First-principles data

1. Zn2Hg2Se3Te in Pm, +2.4% uniaxial strain along [100]: r2SCAN energy relative to the unstrained cell 3.834 meV/atom, uniaxial stress, positive in tension 1.891 GPa
2. MnCoP in P-62m, -1.2% biaxial strain in the (0001) plane: PET-OMat-S (machine-learned potential) energy relative to the unstrained cell 1.820 meV/atom, mean in-plane stress, positive in tension -2.457 GPa
3. antifluorite sodium selenide in Fm-3m, no. 225, +2% isotropic strain within the (110) plane: PET-OMat-S (machine-learned potential) energy relative to the unstrained cell 3.199 meV/atom, mean in-plane stress, positive in tension 0.915 GPa
4. Sn2SSe in Pmm2, +2% biaxial strain in the (001) plane: PBE+rVV10L energy relative to the unstrained cell 6.144 meV/atom, mean in-plane stress, positive in tension 1.867 GPa
5. Mg3Sb2 in P-3m1, -3% biaxial strain in the (0001) plane: LAK energy relative to the unstrained cell 17.68 meV/atom, mean in-plane stress, positive in tension -3.687 GPa
6. ordered In<sub>0.5</sub>Ga<sub>0.5</sub>P in P3m1, no. 156, +3.6% [0001] uniaxial strain: LAK energy relative to the unstrained cell 12.25 meV/atom, uniaxial stress, positive in tension 4.837 GPa
7. tetragonal barium titanate in P4mm, no. 99, -2% [001] uniaxial strain: rigid-ion Morse (force field) (remark: doubtful) energy relative to the unstrained cell 2.227 meV/atom, uniaxial stress, positive in tension -2.847 GPa
8. rutile germanium dioxide in P4<sub>2</sub>/mnm, no. 136, +1.5% isotropic strain within the (001) plane: PET-OMat-S (machine-learned potential) energy relative to the unstrained cell 3.869 meV/atom, mean in-plane stress, positive in tension 4.017 GPa
9. ordered Cd<sub>0.5</sub>Zn<sub>0.5</sub>S in P-4m2, no. 115, +2.4% isotropic strain within the (001) plane: SCAN energy relative to the unstrained cell 5.101 meV/atom, mean in-plane stress, positive in tension 1.547 GPa
10. NaInSe2 in R-3m, +2.4% biaxial strain in the (0001) plane: PBE energy relative to the unstrained cell 8.097 meV/atom, mean in-plane stress, positive in tension 2.059 GPa
11. antifluorite magnesium silicide, -1.2% [111] uniaxial strain: PET-OMat-S (machine-learned potential) energy relative to the unstrained cell 1.005 meV/atom, uniaxial stress, positive in tension -1.234 GPa
12. AuGa<sub>2</sub> in Fm-3m, no. 225, -1.2% [001] uniaxial strain: CHGNet 0.3.0 (machine-learned potential) energy relative to the unstrained cell 0.070 meV/atom, uniaxial stress, positive in tension -0.084 GPa